We ran SevenNet-l3i5 (machine-learned potential) on Si5C in Imm2, orthorhombic (remark: doubtful: it relaxed to a cell whose proportions differ from the given one's by over 8%) and found that its unit cell volume (Z = 2) is 199.6 Å³.

When BiSb in F-43m, cubic is calculated with DFT (PBE), the cell volume V is 364.6 Å³ and the number of atoms in the cell is 8.

We ran DFT-LDA on Ba2SrCa in Pmmm, orthorhombic and found that its unit cell volume is 189.9 Å³, its number of formula units Z is 1 and its volume per atom is 47.48 Å³.

When InBP2 in P3m1 is calculated with PBE+D3(BJ), the conventional cell volume is 189.1 Å³ and the number of atoms in the cell is 12.

When NaBiCu2O4 in P4/nmm is calculated with r²SCAN+U, the unit cell volume is 222.7 Å³ and the number of formula units Z is 2.

When ZnO in F-43m is calculated with MACE-MPA-0 (machine-learned potential), the cell volume is 99.40 Å³ and the number of formula units Z is 4.

We ran OFR2 on PtNi7B4 in Cmm2 and found that its cell volume V is 216.5 Å³ and its number of atoms in the cell is 24.

When Y3Pd3Zn2Cd in Amm2, orthorhombic is calculated with DFT (PBEsol), the unit cell volume (Z = 2) is 352.5 Å³ and the volume per atom is 19.59 Å³.

When Au10InSn in C2/m, monoclinic is calculated with vdW-DF3-opt2, the unit cell volume (Z = 2) is 438.3 Å³.

When BaTe4O9 in C2/c, monoclinic is calculated with r²SCAN+rVV10, the unit-cell volume is 1852 Å³, the number of formula units Z is 8 and the volume per atom is 16.54 Å³.

When Ti4Co2CuIn4 in P2/m, monoclinic is calculated with DFT (PBEsol), the cell volume V is 183.3 Å³ and the number of atoms in the cell is 11.

When Hg6Nb6O19Se2 in I41/amd, tetragonal is calculated with r2SCAN meta-GGA, the unit cell volume (132 atoms) is 1837 Å³ and the volume per atom is 13.92 Å³.

When Mn2Rh2Sb in P4/nmm, tetragonal is calculated with r2SCAN meta-GGA, the cell volume V (Z = 2) is 168.1 Å³.

When CoPt6Cu in Fm-3m, cubic is calculated with r2SCAN meta-GGA, the volume of the unit cell (32 atoms) is 462.4 Å³.

We ran DFT (PBEsol) on MnB2 in P6/mmm, hexagonal and found that its unit cell volume is 22.26 Å³ and its number of atoms in the cell is 3.

We ran PET-OMat-S (machine-learned potential) on LaSc2FeO6 in R3, rhombohedral and found that its conventional cell volume (hexagonal axes) is 381.1 Å³ and its number of atoms in the cell is 30.